Task: estimate the r2SCAN+U result for Mn₂FeAsO₈ (Immm, #71).
Answer: maximum local magnetic moment 3.93 μB, μ_0M 0.00 T and FM stabilisation energy against the most favourable competing order -19 meV per magnetic atom